First-principles data

With BLYP, we obtain for B20 CoSi a magnetic moment of 0.00 μB/formula unit.
Calculations on Rb$_{3}$Tl$_{7}$S$_{5}$ (space group P1) with PBEsol yield a net moment m per formula unit of 0.00 μB.
With r2SCAN, we obtain for OsIrCu$_{2}$Zn$_{4}$ (space group Amm2) a total spin moment per formula unit of 0.00 μB.
With r2SCAN, we obtain for Li$_{7}$Ag$_{5}$Se$_{6}$ (space group C2) a total magnetic moment of 0.00 μB per formula unit.
Calculations on BaIr$_{2}$As$_{2}$ (space group I4/mmm) with PBE yield a net moment per formula unit of 0.00 μB.
Calculations on NiWO$_{4}$ (space group P2/c) with LDA (remark: not the ground state) yield a total spin moment of 1.98 μB/formula unit.
With r2SCAN, we obtain for Ru$_{2}$Zn$_{6}$Ga (space group C2/m) a magnetic moment per formula unit of 0.00 μB.
Calculations on Bi3SbO7 (space group P-1) with r2SCAN yield a net magnetic moment of 0.00 μB/formula unit.
With r2SCAN, we obtain for ScFe6Co6 (space group R-3m) a magnetic moment of 26.89 μB per formula unit.
Calculations on TbNb$_{2}$N$_{4}$ (space group Cmcm) with r2SCAN (remark: 4f moments left out) yield a net moment m per formula unit of 0.00 μB.
With r2SCAN, we obtain for LaFeSi (space group P4/nmm) a magnetic moment of 0.00 μB per formula unit.
With r2SCAN, we obtain for Gd3Pd2Rh4In3 (space group Imm2) (remark: another spin order may be lower) a magnetic moment of 21.64 μB/formula unit.